{"formula": "BaAl₂Ge₂O₈", "sg": "P2₁/c", "xc": "r2SCAN shifted to the HSE06 gap", "onset of direct absorption at 1 per μm [eV]": 6.52, "theoretical onset above band gap [eV]": 0.58, "onset of direct absorption at 10 per μm [eV]": 7.08, "direct absorption at 589 nm [per μm]": 0.00, "efficiency of an ideal solar cell 0.5 μm thick by direct absorption [%]": 0.0}
{"formula": "RhSnIrO6", "sg": "P42nm", "xc": "DFT (r2SCAN)", "bulk modulus [GPa]": 244}
{"formula": "Zr₃Ru₄Sb", "sg": "R3̄m", "case": "(011̄2) surface plane, terminated by a half layer of Zr, with 2 Ru beneath", "xc": "DFT (r2SCAN)", "moment within spheres of topmost atoms (Ru) [μB]": 0.00}
{"formula": "CrTa₄NbGe₆", "sg": "P2/m", "xc": "PET-OMat-S (machine-learned potential)", "bulk modulus [GPa]": 109}
{"formula": "KCuCrF₆", "sg": "Pnma", "xc": "r2SCAN+U", "mean Bader charge (K) [e]": 0.92, "mean Bader charge (Cu) [e]": 1.46, "mean Bader charge (Cr) [e]": 2.06, "mean Bader charge (F) [e]": -0.74}
{"formula": "Sb₅Se", "sg": "Imm2", "xc": "r2SCAN+rVV10", "interband ε2 (3 eV)": 7.6, "interband ε2 (5 eV)": 3.1}
{"formula": "C₁₂H₈Cu₃N₁₄O₆", "sg": "P1̄", "xc": "r2SCAN+rVV10", "Curie Weiss temperature [K]": 58}
{"formula": "CuAlSeS", "sg": "Cc", "case": "(110) surface, ending in S over Al, S and Al, from the bulk band edges", "xc": "DFT (r2SCAN)", "surface ionization energy [eV]": 5.48}
{"formula": "FeGeSi₃₀", "sg": "P1", "xc": "DFT (r2SCAN)", "volume [Å³/atom]": 20.0}
{"formula": "Be2AmSi2O7", "sg": "Pmn21", "xc": "r2SCAN shifted to the HSE06 gap", "theoretical onset above band gap [eV]": 1.39, "onset of direct absorption at 10 per μm [eV]": 4.31, "direct absorption at 589 nm [per μm]": 0.00, "efficiency of an ideal solar cell 0.5 μm thick by direct absorption [%]": 1.0}
{"formula": "Sr2CAs2ClBr", "sg": "Cm", "case": "-0.5% uniaxial strain along [010]", "xc": "DFT (PBEsol)", "remark": "without LO-TO splitting", "highest zone-center phonon [cm-1]": 1096}
{"formula": "V2RhIrGe2", "sg": "Pm", "xc": "DFT (r2SCAN)", "mean Bader charge (V) [e]": 1.27, "mean Bader charge (Rh) [e]": -1.18, "mean Bader charge (Ir) [e]": -1.49, "mean Bader charge (Ge) [e]": 0.07}
{"formula": "Gd₃BiO₄Br₄", "sg": "Amm2", "xc": "r2SCAN+rVV10 shifted to the HSE06 gap", "refractive index at 589 nm (along a)": 2.19, "refractive index at 589 nm (along b)": 2.20, "refractive index at 589 nm (along c)": 2.09}
{"formula": "IrSbP", "sg": "P21/c", "case": "at 300 K", "xc": "DFT (r2SCAN)", "frequency below which heat is carried in 100 nm grains (50%) [cm-1]": 94, "frequency below which heat is carried in 100 nm grains (90%) [cm-1]": 150}
{"formula": "Cs2NaNpF6", "sg": "Fm-3m", "xc": "DFT (r2SCAN)", "nearest neighbours (Na–F) [Å]": 2.31, "nearest neighbours (Np–F) [Å]": 2.31, "nearest neighbours (Cs–F) [Å]": 3.26}
{"formula": "Ba3TeO4Br2", "sg": "Amm2", "xc": "r2SCAN+rVV10", "energy above hull [meV/atom]": 19, "cohesive energy [eV/atom]": 4.83, "density [g/cm³]": 5.39, "formation energy with spin-orbit coupling [eV/atom]": -2.474}
{"formula": "Sr₂Co₅B₄", "sg": "Fmmm", "xc": "DFT (r2SCAN)", "mean Bader basin volume (Sr) [Å³]": 15.6, "mean Bader basin volume (Co) [Å³]": 12.2, "mean Bader basin volume (B) [Å³]": 9.8}
{"formula": "ordered ferroelectric Hf₀.₅Zr₀.₅O₂", "case": "gold interstitial migration, triply positive", "xc": "hybrid DFT (HSE06)", "remark": "r2SCAN's barrier changed by +0.33 eV from the smaller supercell to the larger, so it may not be converged in the cell's size", "migration barrier (along [1 0 0]) [eV]": 2.33}
{"formula": "alpha-CaAlF₅", "xc": "DFT (r2SCAN)", "density [g/cm³]": 2.94, "energy above competing phases [meV/atom]": 5, "cohesive energy [eV/atom]": 5.46}
{"formula": "Tl₂Cd₂(SO₄)₃", "sg": "P2₁3", "xc": "DFT (PBE)", "formation energy [eV/atom]": -1.32}
{"formula": "La₄As₂PTe", "sg": "P2/m", "xc": "r2SCAN+rVV10", "volume [Å³/atom]": 30.0}
{"formula": "AsTe", "sg": "P-3m1", "xc": "r2SCAN+rVV10", "permittivity at 633 nm (ε1)": -22, "permittivity at 633 nm (ε2)": 60}
{"formula": "Y₃RhAl₃Sn₂", "sg": "P6̄2m", "xc": "MACE-MPA-0 (machine-learned potential)", "elastic constant C44 [GPa]": 66.89, "Poisson's ratio (Hill average)": 0.242, "longitudinal speed of sound in a polycrystal [km/s]": 5.030, "transverse speed of sound in a polycrystal [km/s]": 2.935, "elastic Debye temperature [K]": 345.7}
{"formula": "F-43m ZrCoBi(110) on P21/m HfSe3(001)", "xc": "r2SCAN+rVV10 with HSE06 band edges", "valence offset (film less substrate) [eV]": 0.492, "conduction offset (film less substrate) [eV]": 0.961}
{"formula": "Mg2CoSn2", "sg": "P21/m", "xc": "DFT (r2SCAN)", "shear modulus [GPa]": 28.6, "Young's modulus [GPa]": 73.7, "Poisson ratio": 0.29, "density [g/cm³]": 5.45, "hydrostatic bulk modulus [GPa]": 57.1, "universal anisotropy index": 1.4}
{"formula": "Ce₂InGe₂", "sg": "P4/mbm", "xc": "DFT (r2SCAN)", "formation energy [eV/atom]": -0.79}
{"formula": "Fe2RhPt", "sg": "Cmmm", "xc": "DFT (r2SCAN)", "field gradient Vzz (Fe) [×10²¹ V/m²]": -1.77, "field gradient's asymmetry (Fe)": 0.69, "field gradient Vzz (Rh) [×10²¹ V/m²]": 3.32, "field gradient's asymmetry (Rh)": 0.66}
{"formula": "Hf₂ZrAl₂", "sg": "P4/mbm", "xc": "DFT (r2SCAN)", "mean Bader charge (Hf) [e]": 0.76, "mean Bader charge (Zr) [e]": 0.83, "mean Bader charge (Al) [e]": -1.18}
{"formula": "Rb₂PaWO₆", "sg": "Fm3̄m", "xc": "DFT (r2SCAN)", "site moments (Pa) [μB]": 0.18, "site moments (W) [μB]": 0.36}
{"formula": "Ca7Ag3N2", "sg": "Cmmm", "xc": "DFT (r2SCAN)", "interband ε2 (3 eV)": 6.8, "interband ε2 (5 eV)": 3.6}
{"formula": "C₂₂H₁₂S₄", "sg": "P1̄", "case": "at 2 GPa", "xc": "r2SCAN+rVV10", "remark": "doubtful", "hole mass (harmonic mean over directions) [m_e]": 3.342}
{"formula": "HfTaVC₂", "sg": "C2", "xc": "PET-MAD-S 1.6 (machine-learned potential)", "volume [Å³/atom]": 12.9}